compound, symmetry, method, result
PtTa2Te7, "C2/m, #12", r2SCAN+rVV10, Te 5p orbital occupancy per atom 4.2; occupied Te 5p band center relative to the Fermi level -3.39 eV
TaNb5Ir2, I4/mmm, DFT (PBEsol), lowest zone-centre optic mode frequency (negative when imaginary) 51.51 1/cm